Calculated properties

Task: estimate the r2SCAN+rVV10 result for triclinic Ga2S6SiSn [No. 1].
Answer: cell volume V (10 atoms) 230.0 Å³

Q: What does WC give for tetragonal Ti-In-Al compound Ti2InAl [No. 123]?
A: The conventional cell volume is 69.23 Å³ and the number of formula units Z is 1.

Task: estimate the PET-OMat-S (machine-learned potential) result for calcite-type CFeO3 (remark: not the ground state).
Answer: unit cell volume (hexagonal axes) 305.9 Å³ and number of formula units Z 6

Task: estimate the TPSS result for YAlO3 [R3m].
Answer: cell volume V (hexagonal axes) 151.5 Å³, number of formula units Z 3 and volume per atom 10.10 Å³

Q: What does HISS+SOC give for CGaNb2 MAX phase [No. 194]?
A: The cell volume is 113.2 Å³ and the number of atoms in the cell is 8.

Task: estimate the PET-OMat-S (machine-learned potential) result for monoclinic MnAlB (manganese aluminum boride) [No. 12].
Answer: unit cell volume (12 atoms) 125.9 Å³

Q: What does PBE give for NdCrO4 [I41/amd]?
A: The unit cell volume is 352.3 Å³ and the number of atoms in the cell is 24.

Q: What does PBEsol give for Ir?
A: The volume of the unit cell (4 atoms) is 56.18 Å³.

Q: What does r2SCAN give for tetragonal V-Pt-Zn compound VPt2Zn [No. 123]?
A: The cell volume (4 atoms) is 56.40 Å³ and the volume per atom is 14.10 Å³.

Q: What does r2SCAN give for ZrNbGa4 [Pmc21]?
A: The volume of the conventional unit cell is 202.8 Å³ and the number of atoms in the cell is 12.

Task: estimate the LDA result for tetragonal Ba-Pt-Zn compound BaPtZn3 [No. 107].
Answer: conventional cell volume (Z = 2) 199.0 Å³ and volume per atom 19.90 Å³

Task: estimate the r2SCAN+U result for orthorhombic Mn2F5 (manganese fluoride) [No. 71].
Answer: volume of the conventional unit cell 190.8 Å³, number of formula units Z 2 and volume per atom 13.63 Å³